DFT results

At the HSE06+BSE level, CaSnO2 [Pmmn] shows a ground-state direct-exciton binding energy of 0.331 eV, a spectral position of the lowest-energy bright exciton of 0.940 eV and a threshold energy for strong absorption (10 per micrometer) of 0.819 eV.
According to HSE06+BSE, C6H8N2O2 [P21/c] (+2% biaxial strain in the (010) plane) has a ground-state direct-exciton binding energy of 1.715 eV and a spectral position of the lowest-energy bright exciton of 2.415 eV.
At the HSE06+BSE level, Si2S3O [C2] (+3% biaxial strain in the (010) plane) shows a ground-state direct-exciton binding energy of 0.594 eV, a spectral position of the lowest-energy bright exciton of 3.870 eV and an index of refraction n at a wavelength of 589 nm accounting for electron-hole attraction of 2.261.
Measurements on unstrained BaF2 (cubic, Fm-3m) find a refractive index of 1.475 (at 589 nm). According to HSE06+BSE, BaF2 [P4/nmm] (-1.5% uniaxial strain along [110], other dimensions held) has a ground-state direct-exciton binding energy of 1.115 eV, a spectral position of the lowest-energy bright exciton of 7.359 eV and an index of refraction n at a wavelength of 589 nm accounting for electron-hole attraction of 1.663.
According to HSE06+BSE, GeHf3O8 [P2/m] has a ground-state direct-exciton binding energy of 0.516 eV and an index of refraction n at a wavelength of 589 nm accounting for electron-hole attraction of 2.086.
According to HSE06+BSE, KAgCl2 [R-3m] has a ground-state direct-exciton binding energy of 2.332 eV, a spectral position of the lowest-energy bright exciton of 4.132 eV and an index of refraction n at a wavelength of 589 nm accounting for electron-hole attraction of 1.718.
According to HSE06+BSE, RbLi2YCl6 [R-3] has a ground-state direct-exciton binding energy of 2.028 eV, a spectral position of the lowest-energy bright exciton of 5.061 eV and an index of refraction n at a wavelength of 589 nm accounting for electron-hole attraction of 1.728.
At the HSE06+BSE level, Li4HF3 [Pm-3m] (+1.5% uniaxial strain along [111]) shows a ground-state direct-exciton binding energy of 1.663 eV, a spectral position of the lowest-energy bright exciton of 6.889 eV and an index of refraction n at a wavelength of 589 nm accounting for electron-hole attraction of 1.597.
Measurements on unstrained MoO3 (Pnma) find a refractive index of 2.3. At the HSE06+BSE level, MoO3-II (+1.5% uniaxial strain along [100]) shows a ground-state direct-exciton binding energy of 1.329 eV, a spectral position of the lowest-energy bright exciton of 3.748 eV and an index of refraction n at a wavelength of 589 nm accounting for electron-hole attraction of 2.438.
At the HSE06+BSE level, Na2AlH5 [P4/mmm] (+2.4% biaxial strain in the (110) plane) shows a ground-state direct-exciton binding energy of 0.722 eV.
According to HSE06+BSE, Ba3V2O8 [R-3m] (+1.5% uniaxial strain along [1-100], other dimensions held) has a ground-state direct-exciton binding energy of 1.980 eV and an index of refraction n at a wavelength of 589 nm accounting for electron-hole attraction of 1.993.
At the HSE06+BSE level, C2F4 [P21/c] (at 4 GPa) shows a ground-state direct-exciton binding energy of 3.833 eV, a spectral position of the lowest-energy bright exciton of 4.899 eV and an index of refraction n at a wavelength of 589 nm accounting for electron-hole attraction of 1.590.
According to HSE06+BSE, a sheet of ZrS2Br2 [C2/m] (1 layer) has a ground-state direct-exciton binding energy of 1.611 eV and a spectral position of the lowest-energy bright exciton of 1.948 eV.
In the lab, Mg2SiO4 (forsterite, Pnma) shows a refractive index of 1.63 (at 589 nm, anisotropic crystal). At the HSE06+BSE level, Mg2SiO4 [Cmc21] shows a ground-state direct-exciton binding energy of 0.649 eV, a spectral position of the lowest-energy bright exciton of 6.146 eV and an index of refraction n at a wavelength of 589 nm accounting for electron-hole attraction of 1.753.
At the HSE06+BSE level, K2H6GeO6 [R-3] (on the lattice of K2H6PbO6) shows a ground-state direct-exciton binding energy of 1.187 eV, a spectral position of the lowest-energy bright exciton of 4.835 eV and an index of refraction n at a wavelength of 589 nm accounting for electron-hole attraction of 1.636.
Measurements on unstrained ZrO2 (monoclinic, P21/c) find a refractive index of 2.13 (at 589 nm). According to HSE06+BSE, monoclinic ZrO2 [P21/c] (+6.75% shear strain between [100] and [010]) has a ground-state direct-exciton binding energy of 0.488 eV, a spectral position of the lowest-energy bright exciton of 4.856 eV and an index of refraction n at a wavelength of 589 nm accounting for electron-hole attraction of 2.295.
According to HSE06+BSE, Hg3GeO4 [P1] has a ground-state direct-exciton binding energy of 0.409 eV, a spectral position of the lowest-energy bright exciton of 2.915 eV, a threshold energy for strong absorption (10 per micrometer) of 2.761 eV, a 589 nm reflectivity of 20.31 % and a real refractive index (589 nm) of 2.640.
According to HSE06+BSE, CS2 [Pa-3] has a ground-state direct-exciton binding energy of 2.523 eV and a spectral position of the lowest-energy bright exciton of 3.501 eV.
At the HSE06+BSE level, KLuO2 [P63/mmc] (at 5 GPa) (remark: doubtful) shows a ground-state direct-exciton binding energy of 0.786 eV, a spectral position of the lowest-energy bright exciton of 5.108 eV and an index of refraction n at a wavelength of 589 nm accounting for electron-hole attraction of 1.931.
At the HSE06+BSE level, RbAu2PS4 [I222] shows a ground-state direct-exciton binding energy of 0.447 eV.
According to HSE06+BSE, ZrSnO4 [I-4m2] has a ground-state direct-exciton binding energy of 0.551 eV, a spectral position of the lowest-energy bright exciton of 4.720 eV and an index of refraction n at a wavelength of 589 nm accounting for electron-hole attraction of 2.025.
According to HSE06+BSE, cubic NaNbO3 (at 2 GPa) has a ground-state direct-exciton binding energy of 0.299 eV, a spectral position of the lowest-energy bright exciton of 3.549 eV and an index of refraction n at a wavelength of 589 nm accounting for electron-hole attraction of 2.487.
As measured, unstrained CaO (cubic, Fm-3m) has a refractive index of 1.837 (293 K). According to HSE06+BSE, rock-salt CaO [Fm-3m] (-0.8% biaxial strain in the (111) plane) has a ground-state direct-exciton binding energy of 0.481 eV, a spectral position of the lowest-energy bright exciton of 5.120 eV and an index of refraction n at a wavelength of 589 nm accounting for electron-hole attraction of 2.044.
At the HSE06+BSE level, Cs2AgAlCl6 [Fm-3m] shows a ground-state direct-exciton binding energy of 0.833 eV and an index of refraction n at a wavelength of 589 nm accounting for electron-hole attraction of 1.908.